Computed values

When ZnPI in Cmcm, orthorhombic is calculated with HSE06+D3(BJ) (remark: without LO-TO splitting), the highest phonon wavenumber at q = 0 (without LO–TO splitting) is 471 cm⁻¹.

We ran r²SCAN+U+rVV10 on CrCl$_{3}$ in C2/m, monoclinic (remark: without LO-TO splitting) and found that its highest phonon wavenumber at q = 0 (without LO–TO splitting) is 378 cm⁻¹.

We ran r²SCAN+rVV10 on In$_{2}$SrP$_{2}$ in P6$_{3}$/mmc, hexagonal (remark: without LO-TO splitting) and found that its highest phonon wavenumber at q = 0 (without LO–TO splitting) is 288 cm⁻¹.

We ran PET-OMat-S (machine-learned potential) on AgNi2AlO4 in I-42m (on the lattice of AgZn2AlO4) (remark: without LO-TO splitting) and found that its highest phonon wavenumber at q = 0 (without LO–TO splitting) is 694 cm⁻¹.

When In$_{2}$RuFeSc$_{2}$ in Amm2, orthorhombic (uniaxial strain ∥ [100]: +1.2%) is calculated with MACE-MPA-0 (machine-learned potential) (remark: without LO-TO splitting), the highest phonon wavenumber at q = 0 (without LO–TO splitting) is 238 cm⁻¹.

When Al$_{5}$Pt$_{2}$Ta in I4/mmm, tetragonal is calculated with PBEsol (remark: without LO-TO splitting), the highest phonon wavenumber at q = 0 (without LO–TO splitting) is 353 cm⁻¹.

When AlInCu$_{2}$Ag$_{2}$Ti$_{2}$ in P$\bar{4}$m2, tetragonal is calculated with PBEsol (remark: without LO-TO splitting), the highest phonon wavenumber at q = 0 (without LO–TO splitting) is 280 cm⁻¹.

We ran HISS on Ti2SnN in R-3m (remark: without LO-TO splitting) and found that its highest phonon wavenumber at q = 0 (without LO–TO splitting) is 602 cm⁻¹.

We ran MACE-MPA-0+D3(BJ) (machine-learned potential) on LiH4WNS4 in I-4 (remark: without LO-TO splitting) and found that its highest phonon wavenumber at q = 0 (without LO–TO splitting) is 3233 cm⁻¹.

We ran PET-MAD-S 1.6 (machine-learned potential) on In$_{2}$MgS$_{4}$ in P$\bar{4}$2m, tetragonal (remark: without LO-TO splitting) and found that its highest phonon wavenumber at q = 0 (without LO–TO splitting) is 343 cm⁻¹.

We ran r2SCAN on Al$_{8}$AuPt$_{3}$ in Pm$\bar{3}$m, cubic (remark: without LO-TO splitting) and found that its highest phonon wavenumber at q = 0 (without LO–TO splitting) is 330 cm⁻¹.

We ran PBEsol on ordered AlP$_{0.2}$Sb$_{0.8}$ in I$\bar{4}$, tetragonal (biaxially strained by -2.4% in the (001) plane) (remark: without LO-TO splitting) and found that its highest phonon wavenumber at q = 0 (without LO–TO splitting) is 406 cm⁻¹.